* monoclinic Rb3HSe2O8 (space group No. 15): r2SCAN+rVV10 unit cell volume 925.7 Å³, number of formula units Z 4
* cubic ZnCu3 (space group No. 225): HSE06 unit cell volume 200.0 Å³, number of atoms in the cell 16, volume per atom 12.50 Å³
* monoclinic Cu4Al3Te7 (space group No. 5): r2SCAN unit cell volume 757.7 Å³, number of atoms in the cell 28, volume per atom 27.06 Å³
* tetragonal BaSrPo2 (space group No. 123): MS2 unit cell volume 171.3 Å³, number of formula units Z 1
* TiRh2Ge2 (space group I4/mmm): PBEsol unit cell volume (10 atoms) 156.7 Å³
* monoclinic HfNi2Te3 (space group No. 12): PET-OMat-S (machine-learned potential) unit cell volume 559.1 Å³, number of atoms in the cell 24
* V2P2O7 (space group P21/c): r2SCAN+U unit cell volume 506.4 Å³, number of formula units Z 4, volume per atom 11.51 Å³
* monoclinic La4NiPt3Si4 (space group No. 5): HSE06 unit cell volume (Z = 2) 519.2 Å³